Calculated properties

[r2SCAN+rVV10] amorphous Y58Ta42 oxide (remark: a learned potential made the glass): mass density (ρ) = 6.587 g cm⁻³, elastic modulus = 107.100 GPa, average cation coordination number = 6.358, average bond length d_avg = 2.186 angstrom, formation energy per atom = -3.521 eV atom⁻¹
[r²SCAN] Ba2RhIn (No. 38): bare conduction-electron plasma energy E_p = 2.48 eV, smallest eigenvalue of the unscreened plasma frequency tensor = 1.53 eV, lowest-energy plasmon = 8.36 eV, quasi-static Q_LSPR (−ε_1/ε_2) at 633 nm = 0.10, solar absorptivity of the opaque material = 46 %, luminous transmittance T_lum for a 10 nm thin film = 35 %